Formula	Space group	Functional	Result
Sc3Hf2TaIr6	Cmmm	r2SCAN	unit cell volume 403.9 Å³; number of atoms in the cell 24
CsRbHgTe	P4222	TM	unit cell volume (Z = 4) 651.1 Å³